Computed values

PBEsol with Hubbard-I f levels gives europium fluorochloride [P4/nmm] a theoretical electronic gap E<sub>g</sub> in the Hubbard-I treatment, where it is closed or a 4f state defines it of 3.5 eV.